Computed values

compound	symmetry	theory	remark	result
BiSbO4	P-4m2	PET-OMAD-S (machine-learned potential)	-	unit cell volume (6 atoms) 76.16 Å³
VRuTe3	R-3	HISS	doubtful	unit cell volume (hexagonal axes) 721.0 Å³; number of formula units Z 6; volume per atom 24.03 Å³
Si2H4Cl3	P1	PBE+D3	-	unit cell volume (Z = 2) 341.5 Å³
BaRh2AsP	I4mm	DFT-r2SCAN	-	unit cell volume (10 atoms) 206.1 Å³
Ba2HFCl2	P-4m2	DFT-PBE	-	unit cell volume 143.8 Å³; number of formula units Z 1; volume per atom 23.96 Å³
CaN2	I4/mmm	DFT-r2SCAN	-	unit cell volume (Z = 2) 76.42 Å³
In2GaAlP4	P3m1	GFN1-xTB (tight binding)	-	unit cell volume 191.4 Å³; number of atoms in the cell 8; volume per atom 23.93 Å³
SrInO6I	P312	B3LYP	-	unit cell volume 137.1 Å³; number of atoms in the cell 9